thallium indium sulfide-III was studied in HSE06 with spin-orbit coupling, where its difference between the direct and fundamental band gaps (HSE06+SOC) equals 1.20 eV and its SOC-induced band gap narrowing (HSE06) equals 0.14 eV.